1. huntite CaMg$_{3}$(CO$_{3}$)$_{4}$, fluorine-for-oxygen substitution, atomic position 9e: 0.86, 0, 0.5: HSE (+/0) level relative to the valence band maximum 4.09 eV, donor ionization energy (+/0) 2.95 eV, acceptor ionization energy (0/−) 4.35 eV, (0/−) level's depth below the conduction band minimum 2.68 eV
2. Ti$_{2}$NbFe$_{5}$B$_{2}$ in P4/mbm: r²SCAN imaginary part of the dielectric constant due to interband transitions at 3 eV 25, imaginary part of the dielectric constant due to interband transitions at 5 eV 11
3. InGa6Sb7 in P1, Cd substituting for Ga (site 1 of 3), 1 in 12: PET-MAD-S 1.6 (machine-learned potential) substitution energy E$_{sub}$ 0.40 eV
4. In3Ga4P6As in R3m, +3% biaxial strain in the (0001) plane, other dimensions held: GGA-PBEsol lowest q = 0 optical phonon frequency ν$_{opt}$ (minus sign if imaginary) 34.98 cm-1